DFT results

When a neutral Al vacancy (VAl) in H-phase Ti2AlC is calculated with r²SCAN, the change of the net moment by a vacancy is 0.00 μB.
When a neutral N vacancy in BeThN2 [Pnma] is calculated with r²SCAN, the change of the net moment by a vacancy is 0.00 μB.
We ran r²SCAN on a neutral Ag vacancy (VAg) in AgCd2GaS4 (silver cadmium gallium sulfide) [P2] and found that its change of the net moment by a vacancy is 0.00 μB.
When a neutral Ag vacancy (VAg) in AgGaTeSe [Cc] is calculated with r2SCAN+rVV10, the change of the net moment by a vacancy is 0.00 μB.
When a neutral Te vacancy in Bi3InTe6 [R3m] is calculated with r2SCAN+rVV10, the change of the net moment by a vacancy is 0.00 μB.
We ran r²SCAN on a neutral Mg vacancy (VMg) in Sc-Mg-Ag compound ScMg2Ag [F-43m] and found that its change of the net moment by a vacancy is 0.00 μB.
When a neutral O vacancy (VO) in AgAsO3 [P-1] is calculated with r²SCAN, the change of the net moment by a vacancy is 0.00 μB.
When a neutral O vacancy (VO) in PbZrO4 (lead zirconium oxide) [Cmmm] is calculated with r²SCAN, the change of the net moment by a vacancy is 0.00 μB.
When a neutral Mn vacancy (VMn) in Na-Mn-Pt compound Na2MnPt3 [R-3m] is calculated with r²SCAN, the change of the net moment by a vacancy is 4.56 μB.
We ran r²SCAN on a neutral N vacancy (VN) in rock-salt ZrN [Fm-3m] and found that its change of the net moment by a vacancy is 0.00 μB.
When a neutral N vacancy (VN) in Ba2Mg2Zn2B3As4N3 [P-1] is calculated with r²SCAN, the change of the net moment by a vacancy is 1 μB.
We ran r²SCAN on a neutral Zn vacancy (VZn) in AgZn2GaS4 (silver zinc gallium sulfide) [I-42m] and found that its change of the net moment by a vacancy is 1.68 μB.
We ran r²SCAN on a neutral O vacancy (VO) in LaSc2O4 (lanthanum scandium oxide) [Cmcm] and found that its change of the net moment by a vacancy is 0.00 μB.
When a neutral Ag vacancy (VAg) in Ba2AgAsSe [P6_3/mmc] is calculated with r2SCAN+rVV10, the change of the net moment by a vacancy is 0.00 μB.
When a neutral Cd vacancy (VCd) in K2Cd2O3 (potassium cadmium oxide) [P2_1/c] is calculated with r²SCAN, the change of the net moment by a vacancy is 0.00 μB.
We ran r²SCAN on a neutral Nb vacancy (VNb) in Nb-Ga compound Nb2Ga5 [P4/mbm] and found that its change of the net moment by a vacancy is 0.00 μB.